First-principles data

cubic Nb (space group No. 229) | BLYP (remark: from a calculation that gave no moduli) | single-crystal elastic constant C11: 220 GPa | single-crystal elastic constant C12: 127 GPa | single-crystal elastic constant C13: 127 GPa | single-crystal elastic constant C33: 220 GPa | single-crystal elastic constant C44: -0.1 GPa | single-crystal elastic constant C66: -0.1 GPa; vs experiment: C11 = 242 GPa (bcc), C12 = 133 GPa (bcc), C44 = 28.73 GPa (bcc, single crystal, 300 K, adiabatic)
cubic Zn6AuRhBa2 (space group No. 225) | r²SCAN | electric field gradient Vzz at Ba: 0.00 ×10²¹ V/m² | electric field gradient Vzz at Rh: 0.00 ×10²¹ V/m² | electric field gradient Vzz at Au: 0.00 ×10²¹ V/m² | electric field gradient Vzz at Zn: -13.2 ×10²¹ V/m² | η of the EFG at Zn: 0.00 | size of the Zn NMR quadrupolar coupling CQ: 38.8 MHz
monoclinic HfAl2CaO6 (space group No. 15) | r²SCAN | computed Eg (direct): 5.87 eV
cubic BAs(110)/rhombohedral B(01-12) | r2SCAN+rVV10 | work of separation W_sep: 2.46 J/m² | shortest nearest-neighbour distance across the interface: 1.74 Å | interface dipole: 0.0484 eV
monoclinic WIn3O6 (space group No. 6) | r²SCAN | magnetization M: 0.00 Bohr magnetons per atom
orthorhombic Cd2MgSe2S (space group No. 36) | r2SCAN+rVV10 | energy above hull (E_hull): 42 meV/atom | cohesive energy per atom: 3.17 eV/atom | mass density: 4.61 g/cc
monoclinic RhKBr4 (space group No. 15) | r2SCAN+rVV10 | valence-band separation Ev1 − Ev2: 0.00 eV
orthorhombic GaIn3Sb4 (space group No. 25) | mTASK (remark: doubtful: the gap is so narrow that the bands may be inverted) | directionally averaged hole effective mass (harmonic mean): 0.047 m_0
orthorhombic GaInSc3N5 (space group No. 44), biaxial ε∥ = -1.5%, (001) plane | GGA-PBEsol | directionally averaged hole effective mass (harmonic mean): 0.461 m_0 | energy difference ΔE with respect to the unstrained lattice: 7.410 meV/atom | avg. in-plane stress (+ = tension): -6.983 GPa
Ti9SnO20 (space group C2/m) | r²SCAN | electric field gradient Vzz at Sn: -3.99 ×10²¹ V/m² | η of the EFG at Sn: 0.53
cubic BiKO3 (space group No. 201) | r²SCAN | valence-band separation Ev1 − Ev2: 0.00 eV
hexagonal Y3Ca (space group No. 187) | HSE | density of electronic states g(E) within roughly 0.2 eV on either side of the Fermi level: 1.111 states/eV per atom | mean Fermi speed: 1.686 10⁵ m/s
monoclinic LuH2O2Cl (space group No. 11) | HSE (remark: without LO-TO splitting) | highest phonon wavenumber at q = 0 (without LO–TO splitting): 3768 cm⁻¹
tetragonal Zn2Pd9Sb (space group No. 123) | r²SCAN | optical absorption per unit volume of a small spherical particle in water between 400 and 700 nm: 14 μm²/μm³ | optical absorption per unit volume of a small spherical particle in water between 700 and 1350 nm: 3.9 μm²/μm³
tetragonal Al7ZnCa2 (space group No. 115) | r²SCAN | G-modulus: 33.8 GPa | modulus of elasticity in tension: 85.9 GPa | Poisson's ratio: 0.27 | mass density: 2.70 g/cc | bulk modulus under hydrostatic loading: 61.4 GPa | Ranganathan–Ostoja-Starzewski anisotropy index: 0.50
monoclinic CmAsO3 (space group No. 11) | r²SCAN | E_f: -2.48 eV/atom
cubic Mn4Be3Ge3O12Se (space group No. 218) | r2SCAN+U | VB1–VB2 splitting in the spin channel of the VBM: 0.00 eV
monoclinic LaBr2Cl (space group No. 11) | r2SCAN+rVV10 | size of the Cl NMR quadrupolar coupling CQ: 8.97 MHz | highest ν_NQR(Cl): 4.63 MHz
C:H glass (49 at.% H, 1.536 g/cc) | r2SCAN+rVV10 (remark: a learned potential made the glass; this method failed its lab check; its conductivities tend to be low) | Allen-Feldman thermal conductivity at 600 K: 0.903 W/mK
monoclinic K5IO6 (space group No. 12) | r²SCAN | energy above hull (E_hull): 0.0 meV/atom | cohesive energy per atom: 3.25 eV/atom | mass density: 3.36 g/cc | E_form (SOC): -1.360 eV/atom
monoclinic NaK5H6 (space group No. 12) | r²SCAN | electron effective mass in a direction tilted 3 degrees from the perpendicular to the ab plane: 0.36 m_0 | effective electron mass at 3° to the a direction: 0.77 m_0 | electron effective mass along b: 0.91 m_0
rhombohedral Ga4Rh2NiLa (space group No. 166) | r²SCAN | electric field gradient Vzz at La: 5.31 ×10²¹ V/m² | η of the EFG at La: 0.00 | size of the La NMR quadrupolar coupling CQ: 26.5 MHz | highest ν_NQR(La): 5.67 MHz | electric field gradient Vzz at Ni: 0.50 ×10²¹ V/m² | η of the EFG at Ni: 0.00
rhombohedral Zn3TeO6 (space group No. 146) | r²SCAN (remark: signs depend on the cell's orientation) | SHG tensor component d11: -1.96 pm/V | SHG tensor component d33: 1.04 pm/V | SHG tensor component d31: 0.79 pm/V | SHG tensor component d22: -0.28 pm/V
monoclinic InAu2Pd6 (space group No. 12) | r²SCAN | bulk resistivity times mean free path along the axis where the product is largest: 16.7 ×10⁻¹⁶ Ω m²
monoclinic HgCu2K3F9 (space group No. 5) | r2SCAN+U | computed Eg (direct): 2.46 eV | computed energy gap including spin-orbit interaction: 2.41 eV
Al0.9375Ga0.0625N/Al0.625Ga0.375N heterojunction on GaN(0001) | HSE06 with spin–orbit coupling | electron barrier from Al0.9375Ga0.0625N into Al0.625Ga0.375N: -0.479 eV | computed band gap Eg of Al0.9375Ga0.0625N: 4.930 eV | computed band gap Eg of Al0.625Ga0.375N: 4.310 eV
rhombohedral InAgPdSr (space group No. 160) | r²SCAN | electric field gradient Vzz at Sr: -5.60 ×10²¹ V/m² | η of the EFG at Sr: 0.00 | size of the Sr NMR quadrupolar coupling CQ: 41.3 MHz | highest ν_NQR(Sr): 6.89 MHz | electric field gradient Vzz at Pd: 8.79 ×10²¹ V/m² | η of the EFG at Pd: 0.00
monoclinic Ga2IrTi3 (space group No. 15) | r²SCAN | bare conduction-electron plasma energy Ep: 2.24 eV | minimum Drude plasma frequency over polarization directions: 2.13 eV | energy of the lowest-lying plasmon: 16.20 eV | solar absorptivity of the opaque material: 43 % | visible transmittance T_vis at a film thickness of 10 nm: 19 % | width of the photon-energy range with hyperbolic dispersion: 0.00 eV
rhombohedral AlMg3La4 (space group No. 166) | r²SCAN | G-modulus: 22.8 GPa | modulus of elasticity in tension: 56.8 GPa | Poisson's ratio: 0.24 | mass density: 4.48 g/cc | bulk modulus under hydrostatic loading: 36.9 GPa | Ranganathan–Ostoja-Starzewski anisotropy index: 2.1
tetragonal ZnCaPF (space group No. 129), 300 K | r²SCAN | frequency at which the normalised accumulated lattice thermal conductivity for 100 nm crystallites reaches 50%: 87 cm⁻¹ | frequency at which the normalised accumulated lattice thermal conductivity for 100 nm crystallites reaches 90%: 243 cm⁻¹
rhombohedral Pu3ScK4S8 (space group No. 166) | r2SCAN+rVV10 | width of the fully spin-polarized energy window below the VBM: 1.80 eV | width of the fully spin-polarized energy window above the CBM: 0.48 eV
tetragonal ZnAg2GeTe4 (space group No. 82) | r2SCAN+rVV10 | mean Bader basin volume V_Bader of Ag: 25.0 Å3 | mean Bader basin volume V_Bader of Zn: 17.0 Å3 | mean Bader basin volume V_Bader of Ge: 20.8 Å3 | mean Bader basin volume V_Bader of Te: 38.0 Å3